First-principles data

Hf6VCrMn8 in I4/mmm by PET-OMat-S (machine-learned potential) => enthalpy of formation -0.1 eV per atom
MnAlCl<sub>6</sub> in C2 by r2SCAN+rVV10 => enthalpy of formation -1.6 eV per atom
Mg<sub>3</sub>(PO<sub>4</sub>)<sub>2</sub>-III by DFT-r2SCAN => enthalpy of formation -2.8 eV per atom; vs measured: Mg3(PO4)2 (farringtonite, P21/c): formation enthalpy -3780.7 kJ/mol, or -3.0141 eV/atom (298 K)
ZrNbGaC in P3m1, P3m1 order with 33% unlike pairs by DFT-r2SCAN => enthalpy of formation -0.8 eV per atom
Ca<sub>16</sub>Ge<sub>16</sub>PN<sub>31</sub> in C2 by r2SCANh => enthalpy of formation -0.8 eV per atom
Zr<sub>2</sub>NbPt in P4/mmm by DFT-r2SCAN => enthalpy of formation -0.6 eV per atom
SrFeTeO6 in P-31c by r2SCAN+U => enthalpy of formation -1.8 eV per atom
CdSb<sub>2</sub>O<sub>6</sub> in P-31m by DFT-r2SCAN => enthalpy of formation -1.5 eV per atom
Mg2Zr in I4/mmm by DFT-r2SCAN => enthalpy of formation 0.0 eV per atom
Ag<sub>4</sub>CuBr<sub>5</sub> in R3m by MS2 (remark: doubtful: it includes the strain energy of another functional's geometry) => enthalpy of formation -0.2 eV per atom
Na<sub>2</sub>(BF<sub>4</sub>)F in I4<sub>1</sub>/amd by DFT-r2SCAN => enthalpy of formation -3.1 eV per atom
Zr<sub>2</sub>Os<sub>3</sub>Sb<sub>2</sub> in R3m by DFT-r2SCAN => enthalpy of formation -0.4 eV per atom
Nb<sub>4</sub>Te<sub>7</sub>Se in Cm by rev-vdW-DF2 => enthalpy of formation -0.5 eV per atom
Rb<sub>2</sub>KBr<sub>3</sub> in P-3m1 by WC => enthalpy of formation -1.9 eV per atom
InBN<sub>2</sub> in P3m1 by DFT-r2SCAN => enthalpy of formation 0.1 eV per atom
Y<sub>2</sub>NiAuAl<sub>4</sub> in Amm2 by DFT-r2SCAN => enthalpy of formation -0.7 eV per atom